compound; symmetry; theory; result
rhombohedral Cs3Rb2AuBi2; R-3m; PET-OMat-S (machine-learned potential); "volume of the unit cell (hexagonal axes, 24 atoms) 1138 Å³; volume per atom 47.40 Å³"
tetragonal GdSH; P4/nmm; r²SCAN; "volume of the unit cell (Z = 2) 95.36 Å³; volume per atom 15.89 Å³"
orthorhombic TiPtP; Pnma; r²SCAN; volume of the unit cell (12 atoms) 174.4 Å³
cubic MnRh2Ga; Fm-3m; LDA; "volume of the unit cell (Z = 4) 207.2 Å³; volume per atom 12.95 Å³"
rhombohedral MgInAlO4; R3m; r2SCAN+D3(BJ); volume of the unit cell (hexagonal axes, Z = 3) 231.7 Å³
PtCoSi; F-43m; PBEsol; volume of the unit cell (Z = 4) 161.9 Å³
LiC; F-43m; PET-OMat-S (machine-learned potential); volume of the unit cell (Z = 4) 111.8 Å³
triclinic Mg(AsF6)2; P-1; r2SCAN+rVV10; "volume of the unit cell (15 atoms) 175.7 Å³; volume per atom 11.71 Å³"
hexagonal K3Na2AuP2; P63/mmc; r2SCAN+rVV10; "volume of the unit cell 452.2 Å³; number of atoms in the cell 16; volume per atom 28.26 Å³"
orthorhombic B3P2N; Cmcm; r2SCAN+rVV10; volume of the unit cell (24 atoms) 326.0 Å³
orthorhombic Y2TaNbO8; C222; MACE-MPA-0+D3(BJ) (machine-learned potential); "volume of the unit cell 361.2 Å³; number of formula units Z 2; volume per atom 15.05 Å³"
Mg2SnGeO6; R3; SevenNet-l3i5 (machine-learned potential); volume of the unit cell (hexagonal axes, 30 atoms) 327.1 Å³